Computed values

| crystal | symmetry | case | method | remark | result |
|---|---|---|---|---|---|
| Zn3IrSc4 | P4/mmm, no. 123 | - | DFT-r2SCAN | - | interband contribution to ε_2 at 3 eV 11; interband contribution to ε_2 at 5 eV 11 |
| AuIrMg5 | P4/mmm, no. 123 | - | DFT-r2SCAN | - | resistivity–mean free path product along the worst axis 15.9 ×10⁻¹⁶ Ω m² |
| NbSrTeO6 | P-31c, no. 163 | - | DFT-r2SCAN | - | 4d-projected local density of states at the Fermi level per eV per strontium atom 0.052; 4d-projected local density of states at the Fermi level per eV per niobium atom 0.86; 5s-projected local density of states at the Fermi level per eV per tellurium atom 0.87; 5p-projected local density of states at the Fermi level per eV per tellurium atom 0.027; 2p-projected local density of states at the Fermi level per eV per oxygen atom 0.24 |
| CuBaSb | P63/mmc, no. 194 | p-type carriers | HSE06+SOC | - | S (600 K, doping 1e+18 cm⁻³) 17 μV/K; S (600 K, doping 1e+19 cm⁻³) 44 μV/K; S (600 K, doping 1e+20 cm⁻³) 69 μV/K |
| ordered NiGe0.5Si0.5 | Pmc21, no. 26 | (110) surface plane, slab: large | RPBE | - | DFT (RPBE) adsorption energy for H* -0.38 eV; DFT (RPBE) adsorption energy for S* -0.78 eV; RPBE adsorption energy difference E_ads(H) − E_ads(S) 0.40 eV |
| nickel tantalate | P321, no. 150 | - | r2SCAN+U shifted to the HSE06 gap | - | photon energy at which the direct absorption coefficient reaches 1 μm⁻¹ 4.64 eV; calculated absorption onset relative to the band gap 0.27 eV; photon energy at which the direct absorption coefficient reaches 10 μm⁻¹ 4.93 eV; direct contribution to the absorption coefficient at 589 nm 0.00 per μm; ideal solar cell efficiency η (thickness L = 0.5 μm, direct absorption) 0.0 % |
| ordered Sn0.0625Ge0.6875Si0.25 | P1, no. 1 | V(Si)^0 (site 1 of 4), simulation box of 32 atoms | DFT-r2SCAN | - | average outward movement of the atoms coordinating the defect site -0.057 angstrom; maximum displacement of a host atom from its unrelaxed position 0.256 angstrom |
| SnAu2MgO4 | P2/m, no. 10 | - | DFT-HSE06 | - | calculated bandgap energy 1.28 eV |
| amorphous Sb24S28Te26Se22 | - | - | r2SCAN+rVV10 | a learned potential made the glass | mean Born effective charge of sulfur -2.26 e; mean Born effective charge of antimony 3.40 e; mean Born effective charge of selenium -1.74 e; mean Born effective charge of tellurium 0.81 e |
| Y6ZnSe4 | Cmcm | - | r2SCAN+rVV10 | - | Drude plasma frequency 2.25 eV; rms band velocity at the Fermi level 2.63 ×10⁵ m/s; ρλ 29.0 ×10⁻¹⁶ Ω m²; smallest intraband plasma frequency 2.03 eV; largest intraband plasma frequency 2.42 eV; ρ × λ (best axis) 26.9 ×10⁻¹⁶ Ω m² |
| Mg2Cd2S2TeSe | P4/mmm | - | DFT-r2SCAN | - | energy of mixing ΔE_mix (reference states: MgCdSSe and MgCdSTe, both in space group P4/mmm) 18.05 meV per atom |
| ordered Ga0.75Al0.25Sb | P-43m, no. 215 | - | r2SCAN and r2SCAN+rVV10 | - | highest polar longitudinal optical phonon frequency 324 cm-1 |